First-principles data

Rb3VCl7 (space group P4/mbm, No. 127); r2SCAN+U+rVV10; magnetisation: 0.037 T
La2STe2 (space group Cmc21), Bi substituting for Te (10-fold site), 1 in 12; PBEsol; substitution energy: 2.14 eV
GaP0.8125Sb0.1875/GaAs0.4375P0.5625, (001) orientation, at the in-plane lattice constant of GaP; HSE06+SOC; electron barrier from the first layer into the second: 0.126 eV; hole barrier from the first layer into the second: 0.285 eV; theoretical first layer's gap: 1.440 eV; theoretical second layer's gap: 1.851 eV
CsI2 (space group C2/m, No. 12); r2SCAN+rVV10; nearest neighbours (I–I): 2.90 Å; nearest neighbours (Cs–I): 3.78 Å